With PBE0, we obtain for tetragonal RbLiCl₂ in P4₁2₁2 a unit cell volume of 459.0 Å³ and a number of atoms in the cell of 16. Calculations on coesite (SiO₂) in C2/c with PET-MAD-S 1.6 (machine-learned potential) yield a cell volume V (48 atoms) of 549.8 Å³ and a volume per atom of 11.45 Å³. With DFT-PBEsol, we obtain for hcp Ir a conventional cell volume (2 atoms) of 28.30 Å³ and a volume per atom of 14.15 Å³. With PET-OMAD-S (machine-learned potential), we obtain for orthorhombic Au₃NbSe₂S₂ in Cmm2 a unit cell volume (16 atoms) of 420.7 Å³.